DFT results

compound, space group, method, result
AuBiSe2, "P3m1, trigonal", rev-vdW-DF2, unit cell volume (4 atoms) 119.7 Å³; volume per atom 29.92 Å³
AgAsO3, "R-3c, rhombohedral", MACE-MPA-0 (machine-learned potential), unit cell volume (hexagonal axes) 477.8 Å³; number of formula units Z 6
Na16Hg3Te8, "I4/mmm, tetragonal", r2SCAN+rVV10, unit cell volume 1608 Å³; number of atoms in the cell 54; volume per atom 29.77 Å³
SnPtS4, "P3m1, trigonal", PBE+D3(BJ), unit cell volume (6 atoms) 123.3 Å³; volume per atom 20.55 Å³
α-quartz GeO2, "P3_121, trigonal", PBEsol, unit cell volume (Z = 3) 122.6 Å³; volume per atom 13.63 Å³
CsRe2P2, "I4/mmm, tetragonal", PBEsol, unit cell volume (10 atoms) 218.3 Å³; volume per atom 21.83 Å³
TaNiRhIr, Pmmm, r2SCAN, unit cell volume 55.56 Å³; number of atoms in the cell 4
Ga4PNSb2, "Amm2, orthorhombic", LDA, unit cell volume (16 atoms) 335.2 Å³